{"compound": "Rb2Hg3Sn2F12 (rubidium mercury tin fluoride)", "space_group": "C2/m, monoclinic", "method": "an independent-particle absorption spectrum (r²SCAN+rVV10, shifted to HSE06's gap)", "Δn at 589 nm": 0.529, "index of refraction n for 589 nm light": 1.85, "theoretical optical absorption edge minus bandgap [eV]": 0.10}
{"compound": "Ge2N4Ti", "space_group": "R-3, rhombohedral", "method": "an independent-particle absorption spectrum (r²SCAN, shifted to HSE06's gap)", "Δn at 589 nm": 0.019, "index of refraction n for 589 nm light": 2.37, "theoretical optical absorption edge minus bandgap [eV]": 0.60}
{"compound": "Ca2Al3O6 (calcium aluminum oxide)", "space_group": "I-43m, cubic", "method": "an independent-particle absorption spectrum (r²SCAN, shifted to HSE06's gap)", "Δn at 589 nm": 0.000, "index of refraction n for 589 nm light": 2.94, "theoretical optical absorption edge minus bandgap [eV]": 0.21}
{"compound": "B8S15", "space_group": "Cm, monoclinic", "method": "an independent-particle absorption spectrum (r²SCAN, shifted to HSE06's gap)", "Δn at 589 nm": 0.527, "index of refraction n for 589 nm light": 1.88, "theoretical optical absorption edge minus bandgap [eV]": 0.09}
{"compound": "NaNbMoO6 (sodium niobium molybdenum oxide)", "space_group": "R3, rhombohedral", "method": "an independent-particle absorption spectrum (r²SCAN, shifted to HSE06's gap)", "Δn at 589 nm": 0.202, "index of refraction n for 589 nm light": 2.35, "theoretical optical absorption edge minus bandgap [eV]": 0.13}
{"compound": "CdMgSe6Si2", "space_group": "C2, monoclinic", "method": "an independent-particle absorption spectrum (r²SCAN, shifted to HSE06's gap)", "Δn at 589 nm": 0.100, "index of refraction n for 589 nm light": 2.46, "theoretical optical absorption edge minus bandgap [eV]": 0.27}
{"compound": "Na3Hg6Sn4F23 (sodium mercury tin fluoride)", "space_group": "P1, triclinic", "method": "an independent-particle absorption spectrum (r²SCAN, shifted to HSE06's gap)", "Δn at 589 nm": 0.648, "index of refraction n for 589 nm light": 1.91, "theoretical optical absorption edge minus bandgap [eV]": 0.14}
{"compound": "β-Al2TiO5", "space_group": "Cmcm", "method": "an independent-particle absorption spectrum (r²SCAN, shifted to HSE06's gap)", "Δn at 589 nm": 0.110, "index of refraction n for 589 nm light": 1.95, "theoretical optical absorption edge minus bandgap [eV]": 0.35, "experiment": "refractive index 2.06 (at 589 nm, greatest principal value)"}
{"compound": "Cl4FRb2Rh", "space_group": "P4/mmm, tetragonal", "method": "an independent-particle absorption spectrum (r²SCAN+rVV10, shifted to HSE06's gap)", "Δn at 589 nm": 0.189, "index of refraction n for 589 nm light": 1.78, "theoretical optical absorption edge minus bandgap [eV]": 1.32}
{"compound": "YCuS2 (yttrium copper sulfide)", "space_group": "Pnma, orthorhombic", "method": "an independent-particle absorption spectrum (r²SCAN, shifted to HSE06's gap)", "Δn at 589 nm": 0.188, "index of refraction n for 589 nm light": 2.78, "theoretical optical absorption edge minus bandgap [eV]": 0.28}
{"compound": "AsBCd2F4", "space_group": "P212121, orthorhombic", "method": "an independent-particle absorption spectrum (r²SCAN+rVV10, shifted to HSE06's gap)", "Δn at 589 nm": 0.176, "index of refraction n for 589 nm light": 2.15, "theoretical optical absorption edge minus bandgap [eV]": 0.18}